Computed values

According to HLE17, SrCaAgSb in F-43m has a theoretical smallest direct gap of 0.403 eV. According to r²SCAN+SOC, the (101) face of PdRh₄Ta₅ in P4/mmm, no. 123 (11.2-Å-thick slab) has a work function of 4.11 eV. At the r2SCAN level, La2MgPd3Ga4 in P-4m2 shows a resistivity times mean free path along worst axis of 33.5 ×10⁻¹⁶ Ω m². At the r²SCAN and r²SCAN+rVV10 level, C₆H₄Cu₂N₂S₂ in Ama2, no. 40 (remark: signs depend on the cell's orientation) shows an electrons' part of the Pockels coefficient (r13) of -4.06 pm/V, an electrons' part of the Pockels coefficient (r51) of -2.43 pm/V, an electrons' part of the Pockels coefficient (r33) of -0.69 pm/V, an electrons' part of the Pockels coefficient (r23) of -0.30 pm/V and an electrons' part of the Pockels coefficient (r42) of -0.19 pm/V. According to r2SCAN, In₅Y₄Ba in P4/mmm, no. 123 has a plasma frequency of 3.37 eV, a rms Fermi velocity of 4.61 ×10⁵ m/s, a resistivity times mean free path of 23.3 ×10⁻¹⁶ Ω m², a lowest plasma frequency of 1.99 eV, a highest plasma frequency of 3.88 eV and a resistivity times mean free path along best axis of 17.4 ×10⁻¹⁶ Ω m². According to SevenNet-0 (machine-learned potential), Cd₄Pd₄La₃ in Immm, no. 71 has a formation energy of -0.65 eV per atom. At the r2SCAN level, Mg3Zn8Sn in P3m1 shows a colour CIELAB (L*) of 93, a colour CIELAB (a*) of 0.00, a colour CIELAB (b*) of -1 and a colour CIELAB (C*) of 1. At the r²SCAN with spin–orbit coupling level, negative charge carriers (e⁻) in diindium pentatelluride (In₂Te₅) in C2/m, no. 12 (remark: The undoped crystal's own electrons and holes change the coefficient by 10 μV/K or more up to 10¹⁸ per cm³ at 900 K, and the second set's often at heavier doping and lower temperature too. Those values hang on the gap, and on giving electrons and holes the same relaxation time. r2SCAN usually makes a gap too narrow) shows a highest power factor over relaxation time (with a coefficient of at least 100 microvolt per K, 300 K) of 5.0 ×10¹⁰ W/(m K² s) and a highest power factor over relaxation time (with a coefficient of at least 100 microvolt per K, 600 K) of 16 ×10¹⁰ W/(m K² s). According to TASK, TiSi3C4 in Amm2 (+0.75% uniaxial strain along [010]) has a theoretical smallest direct gap of 2.232 eV. According to r²SCAN+rVV10, P-62m TaN(10-10) on P6/mmm YCu5(0001) has a work of separation of 3.52 J/m², a shortest distance across of 1.99 Å and a contact potential of -0.28 eV. At the r²SCAN shifted to the HSE06 gap level, NpTl₂RbF₈ in I4̄m2, no. 119 shows a refractive index at 589 nm (across c) of 1.86 and a refractive index at 589 nm (along c) of 1.83. At the optB86b-vdW level, CaAg₂C₂O₆ in P1̄, no. 2 shows a formation energy of -1.51 eV per atom.